Simulation summary

| Compound | Space group | Theory | Result |
|---|---|---|---|
| OPuSn | P4/nmm, No. 129 | r2SCAN | volume of the conventional unit cell 126.2 Å³; number of atoms in the cell 6 |
| LaSbSe | P4/nmm, No. 129 | r²SCAN+rVV10 | volume of the conventional unit cell 167.2 Å³; number of atoms in the cell 6 |
| NiPt2Zr5 | P-4m2, No. 115 | PBEsol | volume of the conventional unit cell (Z = 1) 145.9 Å³; volume per atom 18.23 Å³ |
| Hf6S5Se | P-62m, No. 189 | PBEsol | volume of the conventional unit cell 202.1 Å³; number of formula units Z 1 |